First-principles data

Q: What does r2SCAN give for Y4Ga2Sn5 (P2/m)?
A: The width of the hyperbolic region is 0.00 eV and the interband ε_2 averaged over 800–2500 nm is 33.

Task: estimate the r2SCAN result for tetragonal Mg₄Rh₅V (P4/mmm, #123).
Answer: width of the hyperbolic region 0.00 eV and interband ε_2 averaged over 800–2500 nm 42

Q: What does r2SCAN give for orthorhombic AlCaSn (Pnma, #62)?
A: The width of the hyperbolic region is 0.00 eV and the interband ε_2 averaged over 800–2500 nm is 29.

Q: What does r2SCAN give for ZrAg2Zn (P4mm)?
A: The width of the hyperbolic region is 0.00 eV and the interband ε_2 averaged over 800–2500 nm is 42.

Q: What does r2SCAN give for orthorhombic Au₃Mg₂SnSr₃ (Amm2, #38)?
A: The width of the hyperbolic region is 0.00 eV and the interband ε_2 averaged over 800–2500 nm is 38.

Q: What does r2SCAN give for tetragonal Ag₄Al₂La (I4/mmm, #139)?
A: The width of the hyperbolic region is 0.00 eV and the interband ε_2 averaged over 800–2500 nm is 30.

Q: What does r2SCAN give for orthorhombic B₂NbNi₄ (Cmmm, #65)?
A: The width of the hyperbolic region is 0.00 eV and the interband ε_2 averaged over 800–2500 nm is 49.

Task: estimate the r2SCAN result for orthorhombic Ca₂Mg₃Sr₂ (Cmmm, #65).
Answer: width of the hyperbolic region 0.00 eV and interband ε_2 averaged over 800–2500 nm 21

Task: estimate the r2SCAN result for orthorhombic Ag₅Y₆ (Immm, #71).
Answer: width of the hyperbolic region 0.00 eV and interband ε_2 averaged over 800–2500 nm 36

Task: estimate the r2SCAN result for tetragonal NNbTiZr₂ (P4/mmm, #123).
Answer: width of the hyperbolic region 0.00 eV and interband ε_2 averaged over 800–2500 nm 41

Task: estimate the r2SCAN result for orthorhombic GaMoZr (Imma, #74).
Answer: width of the hyperbolic region 0.00 eV and interband ε_2 averaged over 800–2500 nm 36

Task: estimate the r2SCAN result for tetragonal Ca₄Ga₅Sc (P4/mmm, #123).
Answer: width of the hyperbolic region 0.00 eV and interband ε_2 averaged over 800–2500 nm 32